DFT results

SrCa2Te3 (Immm), Te vacancy, site 4j at 0.5 0 0.17, in the growth that favours it most by r2SCAN+rVV10 with HSE06 band edges (remark: further charges may be stable) => midgap formation energy 0.01 eV
Ba4Te3S (P2/c) by r2SCAN+rVV10 => nearest-neighbour bond length d(Ba–S) 3.28 angstrom, nearest-neighbour bond length d(Ba–Te) 3.40 angstrom
MgCdNp2O8 (Cmmm) by DFT-r2SCAN => energy above hull (E_hull) 8 meV atom⁻¹, E_coh 5.60 eV/atom, mass density 7.76 g/cm3, formation energy per atom including spin-orbit coupling -2.790 eV/atom
FeIr3Rh (Cm) by PET-OMat-S (machine-learned potential) (remark: not the ground state) => volume per atom 13.7 Å3/atom
YRh4Ga2Al (R-3m) by DFT-r2SCAN => Fermi-level DOS projected onto Y 4d orbitals (per eV per Y atom) 0.21, Fermi-level DOS projected onto Rh 4d orbitals (per eV per Rh atom) 0.25, Fermi-level DOS projected onto Ga 4s orbitals (per eV per Ga atom) 0.020, Fermi-level DOS projected onto Ga 4p orbitals (per eV per Ga atom) 0.22, Fermi-level DOS projected onto Al 3p orbitals (per eV per Al atom) 0.098
Mg2AsH (P21/m) by r2SCAN shifted to the HSE06 gap => long-wavelength limit of the optical refractive index n∞ 2.34, optical permittivity ε_opt 5.49, index of refraction at 589 nm 2.54, long-wavelength birefringence 0.275, birefringence value (Δn) at λ = 589 nm 0.372, optical absorption edge at 1 μm⁻¹ (direct transitions only) 2.80 eV
amorphous indium tin zinc aluminum oxide (In0.67Sn0.18Zn0.09Al0.06O1.545) by r2SCAN+rVV10 (remark: a learned potential made the glass; this method failed its lab check; its conductivities tend to be low) => thermal conductivity at 300 K from Allen-Feldman theory 0.808 W m⁻¹ K⁻¹, heat diffusivity at 300 K 0.319 mm²/s
AgSnAsS4 (Imma) by DFT-r2SCAN => band-gap shift per unit pressure -12.6 meV/GPa, theoretical band-gap deformation potential dE_g/d ln V 0.86 eV, theoretical logarithmic volume derivative of the minimum direct bandgap -0.83 eV, B 68.6 GPa
Sc10Tl3Sb3 (P-62m) by r2SCAN+rVV10 => enthalpy of formation -0.71 eV/atom
YCuSe2 (P2/m), Y on Cu's site by r2SCAN with HSE06 band edges (remark: further charges may be stable) => 300 K emission peak width (FWHM) for capture of a VBM hole by the +1 charge state 0.23 eV
Pa2IBr8 (C2/m) by r2SCAN+rVV10 => electric field gradient Vzz at I 28.2 ×10²¹ V/m², EFG asymmetry parameter η at the I site 0.31, modulus of the iodine nuclear quadrupole coupling e²Qq/h 469 MHz, maximum iodine nuclear quadrupole resonance (NQR) frequency 138 MHz
ScTiO3 (R-3) by r2SCAN+U => antiferromagnetic-to-paramagnetic transition temperature 22 K, magnetic ordering temperature in the mean-field approximation 40 K, ΘCW 30 K, magnon band width 42 meV, maximum spin-wave velocity 2.0 km s⁻¹